{"compound": "Ge1 O4 Ti1", "space_group": "I-4m2", "method": "HISS", "unit cell volume [Å³]": 128.5, "number of formula units Z": 2}
{"compound": "Ni6 Pt1 Zn2", "space_group": "C2/m", "method": "MACE-MPA-0 (machine-learned potential)", "unit cell volume [Å³]": 216.5, "number of formula units Z": 2, "volume per atom [Å³]": 12.03}
{"compound": "Ag1 Al1 Pt1 Ru1", "space_group": "P4/nmm", "method": "PET-OMat-S (machine-learned potential)", "unit cell volume [Å³]": 121.3, "number of atoms in the cell": 8, "volume per atom [Å³]": 15.17}
{"compound": "rock-salt GaP", "method": "GGA-PBEsol", "unit cell volume (Z = 4) [Å³]": 131.5}